DFT results

- DyBO₃ in R3̄c: PBEsol, quasi-harmonic to first order, at constant pressure heat capacity at constant pressure at 300 K by PBEsol 83.5 J/(mol K)
- tetragonal InTlSe₂ in I4/mcm, element: Tl: PBEsol, harmonic, at constant volume harmonic heat capacity at 298 K by PBEsol 97.2 J/(mol K)
- half-Heusler CoHfSb, element: Sb: r2SCAN, harmonic ratio of the lowest phonon gap's upper edge to its lower (1 if there is no gap) by r2SCAN 1.04, zero-point energy by r2SCAN 32.3 meV per atom, vibrational entropy at 298 K by r2SCAN 95.7 J/(mol K), harmonic heat capacity at 298 K by r2SCAN 70.2 J/(mol K), mean frequency of Sb's vibrations by r2SCAN 163 cm⁻¹, root-mean-square displacement of Sb along one axis at 298 K by r2SCAN 0.06 Å
- NbZrSi in I4/mmm: PET-OMAD, quasi-harmonic to first order, at constant pressure (on a structure that the potential relaxed and DFT didn't) heat capacity at constant pressure at 300 K by a learned potential 68.4 J/(mol K)
- KTaTe2 in R3m, element: Te: a learned potential, harmonic, on a structure that the potential relaxed and DFT didn't ratio of the lowest phonon gap's upper edge to its lower (1 if there is no gap) by a learned potential 1, zero-point energy by a learned potential 24.8 meV per atom, vibrational entropy at 298 K by a learned potential 153.6 J/(mol K), mean frequency of Te's vibrations by a learned potential 134 cm⁻¹, root-mean-square displacement of Te along one axis at 298 K by a learned potential 0.081 Å
- full-Heusler SnNi₂Zr: DFT-PBEsol lowest optical phonon at the zone centre (negative if imaginary) 105.9 cm⁻¹, mean linear thermal expansion coefficient at 300 K 13.75 10⁻⁶/K, mean Grüneisen parameter at 300 K 2.544, heat capacity at constant pressure at 300 K 100.44 J/(mol K), entropy at 298.15 K 154.40 J/(mol K)
- TbAu2Pb5 in P4/nmm: PBEsol, harmonic, at constant volume harmonic heat capacity at 298 K by PBEsol 197.6 J/(mol K)
- C49 HfGe₂, element: Ge: PET-OMAD, harmonic (on a structure that the potential relaxed and DFT didn't) ratio of the lowest phonon gap's upper edge to its lower (1 if there is no gap) by a learned potential 1, zero-point energy by a learned potential 27.9 meV per atom, vibrational entropy at 298 K by a learned potential 105.9 J/(mol K), harmonic heat capacity at 298 K by a learned potential 71.4 J/(mol K), mean frequency of Ge's vibrations by a learned potential 166 cm⁻¹, root-mean-square displacement of Ge along one axis at 298 K by a learned potential 0.077 Å